Simulation summary

Crystal & Functional & Remark & E$_{form}$ [eV/atom] \\
\hline
amorphous aluminum silicon scandium oxide (Al$_{0.69}$Si$_{0.18}$Sc$_{0.13}$O$_{1.59}$) & DFT (r2SCAN) & a learned potential made the glass & -3.156 \\